First-principles data

When HfZr2TiO8 (No. 111) (-0.5% biaxial strain in the (100) plane) is calculated with r²SCAN, the theoretical Eg is 3.89 eV.
When Ag3Ga (Pm-3m) is calculated with PBEsol+SOC, the theoretical Eg is 0.00 eV.